{"compound": "FrCsTiCl6", "space_group": "No. 216", "method": "r2SCAN", "mean electronic dielectric constant ε∞": 2.997, "mean long-wavelength refractive index": 1.731, "signed birefringence (nε − nω)": 0.000}
{"compound": "LiTiIrSi", "space_group": "No. 216", "method": "r2SCAN+D3(BJ)-ATM", "mean electronic dielectric constant ε∞": 16.48, "mean long-wavelength refractive index": 4.059, "signed birefringence (nε − nω)": 0.000}